DFT results

r2SCAN meta-GGA gives a (010) slab of Dy2Mo3Si4 in P21/c (DyMo termination above Si) an out-of-plane displacement of outer molybdenum atoms (positive away from the slab centre) of -0.26 angstrom and an out-of-plane displacement of outer dysprosium atoms (positive away from the slab centre) of 0.07 angstrom. r2SCAN meta-GGA gives a (001) slab of Gd2ZnO4 in C2/m (O termination above Gd) an out-of-plane displacement of outer oxygen atoms (positive away from the slab centre) of -0.08 angstrom. r2SCAN meta-GGA gives the (100) surface of KSb4F13 in I-4 (ending in F over Sb, F, F, F, F and F) an out-of-plane displacement of outer fluorine atoms (positive away from the slab centre) of 0.04 angstrom. r2SCAN meta-GGA gives a (102) slab of CdBeS2 in I-42d (S termination above Cd2Be2S2) an out-of-plane displacement of outer sulfur atoms (positive away from the slab centre) of 0.08 angstrom. r2SCAN+rVV10 gives a (001) slab of CuZn2GaTe4 in I-42m (a half layer of Zn termination above 2 Te) an out-of-plane displacement of outer zinc atoms (positive away from the slab centre) of -1.39 angstrom. r2SCAN meta-GGA predicts that a (111) slab of Heusler ScPt2Sn (a half layer of Sn termination above Pt) has an out-of-plane displacement of outer tin atoms (positive away from the slab centre) of -0.14 angstrom. r2SCAN meta-GGA gives the (010) surface of ZrGa2 in Cmmm (ending in Ga over Zr) an out-of-plane displacement of outer gallium atoms (positive away from the slab centre) of -0.12 angstrom. r2SCAN meta-GGA gives a (001) slab of Y4Si2O7S3 in I41/amd (a half layer of S termination above 4 O) an out-of-plane displacement of outer sulfur atoms (positive away from the slab centre) of -0.18 angstrom. r2SCAN meta-GGA predicts that a (114) slab of Mn3Co4Ge in I4/mmm (Mn3Co4Ge termination above Mn3Co4Ge) has an out-of-plane displacement of outer cobalt atoms (positive away from the slab centre) of 0.06 angstrom, an out-of-plane displacement of outer manganese atoms (positive away from the slab centre) of -0.02 angstrom and an out-of-plane displacement of outer germanium atoms (positive away from the slab centre) of -0.08 angstrom. r2SCAN+rVV10 predicts that the (10-1) surface of In4(P2S6)3 in P21/c (ending in S (out of In2P2S6) over PS3 (out of InP2S6), InPS3 (out of InP2S6), In2P2S5 (out of In2P2S6) and InP2S6) has an out-of-plane displacement of outer sulfur atoms (positive away from the slab centre) of 0.37 angstrom. r2SCAN meta-GGA gives a (11-23) slab of ilmenite-type zinc metasilicate (Zn termination above 2 O) an out-of-plane displacement of outer zinc atoms (positive away from the slab centre) of -0.71 angstrom. r2SCAN+U predicts that the (110) surface of Sr2FeNbO6 in Fm-3m (ending in half a plane of O over Sr2FeNbO2) has an out-of-plane displacement of outer oxygen atoms (positive away from the slab centre) of -0.11 angstrom.